Calculated properties

DFT-HSE06 run on monoclinic HfO2, defect pair of Hf-site Sr and a missing O atom (remark: shallow levels aren't counted) finished: q_min (most negative stable charge) = -2 e